Crystal; Space group; System; Theory; Result
CCl2F3I; Cmce; uniaxially strained by -2.4% along [001]; r²SCAN+D3(BJ); "maximum distance from F to its first-shell neighbors 1.317 Å; average strain perpendicular to the loading direction 0.868 %"
Ag2AsOF5; Imm2; +1% biaxial strain in the (001) plane; HSE06; "maximum distance from F to its first-shell neighbors 1.813 Å; (001) out-of-plane strain -0.929 %"